Simulation summary

Calculations on GaCoTh (P-62m) with r2SCAN yield a magnetic moment per formula unit of 0.00 μB.

With PBEsol, we obtain for Zn2Pd4TiTa (Cmmm) (remark: doubtful: it relaxed to a cell whose proportions differ from the given one's by over 8%; another spin order may be lower) a total spin moment of 0.52 μB/formula unit.

Calculations on Lu2PbTe4 (P2/m) with r2SCAN+rVV10 yield a magnetic moment per formula unit of 0.00 μB.

With r2SCAN, we obtain for Al8Ir4Hf3 (Fm-3m) a magnetic moment per formula unit of 0.00 μB.

Calculations on Hg3W7As2S12 (P-6) with HSE06 yield a magnetic moment per formula unit of 0.00 μB.

Calculations on NiMg12GeSi4 (P-62m) with PBE yield a magnetic moment per formula unit of 0.00 μB.

With HSE06, we obtain for BaDyCuTe3 (Cmcm) (remark: 4f moments left out) a total magnetic moment of 0.00 μB/formula unit.

Calculations on HfSc2Se4 (Cmmm) with r2SCAN yield a net magnetic moment per f.u. of 0.00 μB.